r²SCAN run on (01-11) Ba6Ru3O14 surface (P3, no. 143) (remark: on the second side of (01−11), next to Ba and O) finished: r²SCAN barrier height ΔE‡ for dissociating adsorbed H2 = 0.37 eV, Ea(H2(g) dissociative adsorption, r2SCAN) = 0.262 eV, DFT-r2SCAN energy of side-by-side H2 dissociation products = 0.14 eV, r2SCAN transition-state energy for H2 dissociation = 0.26 eV